Simulation summary

With r2SCAN+U, we obtain for MnSn(BO3)2 (space group R-3) a mass-specific isochoric heat capacity at 298 K of 0.537 kJ/(kg K).
Calculations on Sc2TeO6 (space group P321) with r2SCAN meta-GGA yield a mass-specific isochoric heat capacity at 298 K of 0.522 kJ/(kg K).